DFT results

ZnIn2SnO6 in Ibca | DD-RSH-CAM with spin-orbit coupling | calculated band gap E_g: 3.98 eV
cubic ZnLi10P4 in P-43m, No. 215 | r²SCAN | calculated band gap E_g: 1.68 eV
trigonal AgY4Na3Se6S2 in P3m1, No. 156 | HSE06 | calculated band gap E_g: 1.86 eV
ScAlN2 in Pmc21 | GW (G0W0@r2SCAN) | calculated band gap E_g: 4.50 eV
monoclinic AlAg2La8 in C2/m, No. 12, (110) face, 4.9 Å thick film | r²SCAN | calculated band gap E_g: 0.00 eV
NiRhBO5 in P-1 | HSE06 | calculated band gap E_g: 0.00 eV
BeS in P63/mmc | HSE06 | calculated band gap E_g: 2.25 eV; vs measured: BeS (F-43m): band gap 5.5 eV
hexagonal AgNaF2 in P63/mmc, No. 194 | HSE06 | calculated band gap E_g: 3.48 eV
monoclinic YAcNa2Te4 in P2/m, No. 10 | PBEsol | calculated band gap E_g: 1.30 eV
Sc0.125Y0.875VO4 in I41/amd, No. 141, configurationally random alloy | HSE06 | calculated band gap E_g: 4.44 eV
CsRbBa3IrTa3O13 in Cmcm | HSE06 | calculated band gap E_g: 1.77 eV
β-Ga2Se3, under biaxial strain of +1.6% in the (001) plane | HSE06 | calculated band gap E_g: 2.06 eV; vs measured: unstrained Ga2Se3 (β, Cc): band gap 1.98 eV (300 K, indirect, optical absorption)